Computed values

Task: estimate the r²SCAN+rVV10 result for Ge25In13Se62 glass (remark: a learned potential made the glass).
Answer: ρ 4.772 g cm⁻³, Young's modulus of elasticity 24.718 GPa, average coordination number 3.012, average bond length d_avg 2.513 Å and E_form -0.320 eV per atom

Q: What does r²SCAN+rVV10 give for 96.9HfO2–3.1Nb2O5 glass (mol%) (remark: a learned potential made the glass)?
A: The ρ is 9.28 g cm⁻³.

Q: What does r²SCAN+U give for Lu2VO5 (P21/m)?
A: The mass density is 7.94 g cm⁻³ and the decomposition energy ΔEd (compound minus competing phases) is 7 meV/atom.

Task: estimate the DFT (r2SCAN) result for Na4MgGa10Ge(N3)4N12 (Cmc21).
Answer: mass density 4.22 g cm⁻³, decomposition energy ΔEd (compound minus competing phases) 35 meV/atom and E_coh 4.25 eV per atom